DFT results

| compound | symmetry | method | remark | total magnetic moment [μB per formula unit] |
|---|---|---|---|---|
| tetragonal MnFeO2 | #123 | HSE | other calculations of this phase find no net moment | 8.60 |